Simulation summary

Within DFT-PBEsol, the point defect $\mathrm{Pd_{Rh}}$ in cubic NbRh$_3$ (Pm$\bar{3}$m) (16.7% Pd-doped) is found to have a N(E) within ~0.4 eV of E$_F$ of 0.629 states/eV per atom.
Within DFT-r2SCAN, rhombohedral In$_2$Al$_3$N$_4$As (R3m) is found to have a lowest Γ-point phonon frequency excluding acoustic modes (imaginary reported as negative) of 17.04 1/cm.
TiCoPtGa (F-43m) was studied in DFT-r2SCAN, where its mean combined spin moment of each Co atom and the polarization it induces equals 1.99 μ_B.
Si2Te3 (C2/c) was studied in derived from AMSET without the carriers' screening of phonons (r²SCAN's bands fitted to HSE06's, with spin-orbit coupling), and from the phonons' Boltzmann equation (r²SCAN+rVV10), where its dimensionless figure of merit at 600 K, optimised over electron concentration, with the phonon thermal conductivity scaled from 300 K equals 0.94.
The Mössbauer hyperfine parameters of 193Ir in orthorhombic Y$_2$Fe$_2$Rh$_2$IrB$_4$ (Fmmm) was studied in DFT-r2SCAN, where its isomeric shift of iridium referred to Ir metal equals 0.97 mm/s.
Within DFT-r2SCAN, K2HfTeO6 (Fm-3m) is found to have a C$_{11}$ of 387 GPa, a C$_{12}$ of 68.8 GPa and a C$_{44}$ of 101 GPa.
Within r²SCAN+U, rhombohedral Mg$_5$Ni$_3$O$_8$ (R$\bar{3}$m) (evaluated at temperature T = 600 K) is found to have a phonon frequency at 50% of cumulative κ$_{lat}$ (grain size 100 nm) of 145 1/cm and a phonon frequency at 90% of cumulative κ$_{lat}$ (grain size 100 nm) of 393 1/cm.
Within DFT-r2SCAN, monoclinic HfZr$_2$Ni$_2$Pd$_2$As$_4$ (Pm) is found to have a volume of 17.1 Å3/atom.
monoclinic KNaPbS$_2$ (C2/m) was studied in r²SCAN+rVV10, where its electron m* (∥ b) equals 0.31 m0, its electron effective mass along a direction 8° from [001] equals 0.51 m0 and its effective electron mass at 8° to the a* axis equals 1.3 m0.
Within DFT-r2SCAN, LaNi2Cu4 (I4/mmm) is found to have a Drude plasma frequency of 4.09 eV, a Fermi velocity v$_F$ (rms) of 4.56 ×10⁵ m/s, an interconnect figure of merit ρλ of 13.8 ×10⁻¹⁶ Ω m², a lowest plasma frequency ω$_p$ of 3.30 eV, a largest intraband plasma frequency of 4.44 eV and a ρλ product along the best axis of 11.8 ×10⁻¹⁶ Ω m².
Cs4Y3ScSe8 (R-3m) was studied in r²SCAN+rVV10, where its valence-band hole effective mass within the ab plane equals 0.51 m0 and its hole mass parallel to the c-axis equals 4.0 m0.
AgInGeS4 (I-4) was studied in r²SCAN shifted to the HSE06 gap, where its long-wavelength limit of the optical refractive index n$_∞$ equals 2.44, its ε$_∞$ equals 5.95, its n(589 nm) equals 2.61, its optical anisotropy Δn in the long-wavelength limit equals 0.044, its double refraction for 589 nm light equals 0.047 and its photon energy at which the direct absorption coefficient reaches 1 μm⁻¹ equals 2.73 eV.
P-type transport in monoclinic Bi$_{14}$O$_{16}$(SeO$_4$)$_5$ (C2) was studied in r²SCAN + spin-orbit coupling (remark: The holes are so heavy that they may hop rather than move in bands, which the calculation assumes), where its thermopower at 600 K for a doping level of 1e+18 cm⁻³ equals 734 uV/K, its thermopower at 600 K for a doping level of 1e+19 cm⁻³ equals 536 uV/K, its thermopower at 600 K for a doping level of 1e+20 cm⁻³ equals 339 uV/K and its thermopower at 600 K for a doping level of 1e+21 cm⁻³ equals 151 uV/K.
orthorhombic Hf$_4$ZnN$_2$ (Cmcm) was studied in DFT-r2SCAN, where its formation enthalpy equals -1.24 eV atom⁻¹.
Within r²SCAN+U shifted to the HSE06 gap, triclinic NbVF$_6$ (P$\bar{1}$) is found to have a calculated absorption onset relative to the band gap of 0.06 eV, a photon energy at which the direct absorption coefficient reaches 10 μm⁻¹ of 1.96 eV, a 589 nm absorption coefficient due to k-conserving transitions of 3.4 per μm and a limiting efficiency of a 0.5-micrometre-thick solar cell based on the direct absorption spectrum of 20.3 %.
Within r²SCAN + spin-orbit coupling, p-type transport in monoclinic C$_2$H$_3$CuN$_4$ (P2$_1$/c) is found to have a maximum S²σ/τ at 300 K of 14 ×10¹⁰ W/(m K² s), a maximum S²σ/τ at 600 K of 16 ×10¹⁰ W/(m K² s) and a maximum S²σ/τ at 900 K of 15 ×10¹⁰ W/(m K² s).
Within r²SCAN + spin-orbit coupling, orthorhombic CoNiPt$_2$ (Cmmm) is found to have a total spin magnetisation (μ₀M_spin) of 0.83 T.
tetragonal Mn$_3$Co$_4$Sb (I4/mmm) was studied in r²SCAN + spin-orbit coupling, where its total spin magnetisation (μ₀M_spin) equals 1.65 T.
L10 NiZn was studied in DFT-r2SCAN, where its √⟨u_c²⟩ of Ni at 298 K equals 0.081 angstrom, its rms displacement of Ni perpendicular to c at 298 K equals 0.077 angstrom, its √⟨u_c²⟩ of Zn at 298 K equals 0.081 angstrom and its rms displacement of Zn perpendicular to c at 298 K equals 0.074 angstrom.
orthorhombic AgSn (Amm2) was studied in DFT-r2SCAN, where its formation enthalpy equals 0.15 eV atom⁻¹.
cubic Ni$_2$TiAl (Fm$\bar{3}$m) was studied in revTPSS, where its magnetization M equals 0.00 Bohr magnetons per atom.
GeSbSe3 (R-3) (-0.5% uniaxial strain along [1-100]) was studied in PET-OMat-S+D3(BJ) (machine-learned potential), where its E(ε) − E(0) equals 0.109 meV/atom and its tension-positive uniaxial stress equals -0.256 GPa.
monoclinic K$_4$Ti$_2$(O$_2$)$_2$F$_8$·H$_2$O (C2/c) was studied in DFT-r2SCAN, where its energy above hull (E$_{hull}$) equals 83 meV/atom, its atomization energy per atom equals 4.49 eV atom⁻¹ and its mass density equals 2.65 g/cm³.
Within DFT-r2SCAN, hexagonal CaNi$_4$Cu (P$\bar{6}$m2) is found to have a C$_{11}$ of 207 GPa, a C$_{12}$ of 86.1 GPa, a C$_{13}$ of 88.1 GPa, a C$_{33}$ of 275 GPa and a C$_{44}$ of 68.5 GPa.